Calculated properties

With r²SCAN, we obtain for SrAu2CuSn in I-4m2 a cell volume of 224.9 Å³ and a number of atoms in the cell of 10.
With AM05, we obtain for cubic CdS in F-43m a cell volume of 201.3 Å³ and a number of atoms in the cell of 8.
Calculations on InBPSb in P3m1 with PET-OMAD-S (machine-learned potential) yield a cell volume (Z = 1) of 85.64 Å³.
Calculations on wurtzite-stannite Cu2CdSiS4 with r²SCAN yield a cell volume of 305.8 Å³ and a number of atoms in the cell of 16.
Calculations on HfSe2 in P2_1/c with LDA yield a cell volume of 260.9 Å³, a number of formula units Z of 4 and a volume per atom of 21.74 Å³.
With GGA-PBEsol, we obtain for DyCu3B2 in P6/mmm a cell volume (Z = 1) of 69.87 Å³.
With HSE06+D3, we obtain for SiF4 in C2/c a cell volume of 302.3 Å³ and a number of formula units Z of 4.
Calculations on Cu5Au in P2/m with r²SCAN yield a cell volume of 75.08 Å³, a number of formula units Z of 1 and a volume per atom of 12.51 Å³.
Calculations on LaPdSn in P6_3/mmc with r²SCAN yield a cell volume of 151.2 Å³ and a number of atoms in the cell of 6.
Calculations on Zr2BBr2 in R-3m with r2SCAN+rVV10 yield a cell volume (hexagonal axes, 15 atoms) of 315.6 Å³ and a volume per atom of 21.04 Å³.
With GGA-PBEsol, we obtain for Mn3PdNi4 in I4/mmm a cell volume of 179.3 Å³ and a number of formula units Z of 2.
Calculations on BaCoO2 in P3_121 with LDA yield a cell volume of 181.8 Å³ and a number of atoms in the cell of 12.
With MACE-MPA-0 (machine-learned potential), we obtain for Zn4Te3Se in P-43m a cell volume of 226.1 Å³, a number of formula units Z of 1 and a volume per atom of 28.26 Å³.
With rev-vdW-DF2, we obtain for ScGe2SbTe5 in P3m1 a cell volume (Z = 1) of 262.3 Å³ and a volume per atom of 29.15 Å³.
With SevenNet-0 (machine-learned potential), we obtain for Nb2Co8NiTi in P3m1 a cell volume (12 atoms) of 147.3 Å³.
Calculations on Ga2Se5 in P21 with r2SCAN+D4 yield a cell volume of 397.9 Å³ and a number of atoms in the cell of 14.
Calculations on Au3AsSe4 in P-43m with LDA yield a cell volume (Z = 1) of 195.9 Å³ and a volume per atom of 24.49 Å³.
With GGA-PBEsol, we obtain for ScAlSiO in R-3m a cell volume (hexagonal axes) of 377.4 Å³ and a number of atoms in the cell of 24.
Calculations on In2PAs in P-4m2 with CHGNet 0.3.0 (machine-learned potential) yield a cell volume of 224.1 Å³, a number of formula units Z of 2 and a volume per atom of 28.01 Å³.
With LDA, we obtain for TaTi3C4 in Cmmm a cell volume (Z = 2) of 160.4 Å³ and a volume per atom of 10.02 Å³.
Calculations on Cd2GeS4 in I-4 with r²SCAN yield a cell volume (14 atoms) of 335.2 Å³.
Calculations on Ge2CO6 in C222 with GGA-PBE yield a cell volume of 238.9 Å³ and a number of formula units Z of 2.
With EAM (force field), we obtain for Ti5Ni3 in P4/mmm a cell volume (8 atoms) of 120.5 Å³ and a volume per atom of 15.06 Å³.
Calculations on 2H-AgGaO2 with OFR2 yield a cell volume (Z = 2) of 95.42 Å³ and a volume per atom of 11.93 Å³.
Calculations on Sc2Al3Ge in R-3m with HISS yield a cell volume (hexagonal axes) of 315.6 Å³ and a number of atoms in the cell of 18.
Calculations on HfScSi in Ima2 with r²SCAN yield a cell volume of 230.2 Å³ and a number of formula units Z of 4.
With r²SCAN, we obtain for TiW in Pm-3m a cell volume of 31.82 Å³ and a number of formula units Z of 1.
With r²SCAN, we obtain for CaNbPd6 in P4/mmm a cell volume of 129.0 Å³, a number of formula units Z of 1 and a volume per atom of 16.12 Å³.
With r2SCAN+rVV10, we obtain for K3TlNbO3F3 in Aem2 a cell volume (Z = 4) of 745.4 Å³.
With MACE-MPA-0 (machine-learned potential), we obtain for Y4O in Pm-3m a cell volume of 124.2 Å³ and a number of formula units Z of 1.
With LDA, we obtain for Cs2Cd3Te4 in Ibam a cell volume of 1272 Å³, a number of atoms in the cell of 36 and a volume per atom of 35.33 Å³.
With HSE, we obtain for ScCoNi2B2 in Cccm a cell volume (Z = 4) of 243.0 Å³.